When ZnThBr₆ in C2/m is calculated with r2SCAN+D3(BJ), the volume of the unit cell is 509.6 Å³ and the number of formula units Z is 2.